First-principles data

vertical GaSe/HfSe₂ heterostructure of monolayers by r2SCAN+rVV10 with HSE06 band edges => conduction band offset ΔEc (positive if lower in HfSe₂) 1.37 eV
SnSe2 on ZrS2 by r2SCAN+rVV10 with HSE06 band edges => conduction band offset ΔEc (positive if lower in ZrS₂) -0.0722 eV
vertical InSe/WTeSe heterostructure of monolayers by r2SCAN+rVV10 with HSE06 band edges => conduction band offset ΔEc (positive if lower in WTeSe) -0.126 eV
vertical MgCl₂/MoSeTe heterostructure of monolayers by r2SCAN+rVV10 with HSE06 band edges => conduction band offset ΔEc (positive if lower in MoSeTe) 1.57 eV
vertical MgPSe₃/SnS₂ heterostructure of monolayers by r2SCAN+rVV10 with HSE06 band edges => conduction band offset ΔEc (positive if lower in SnS₂) 1.36 eV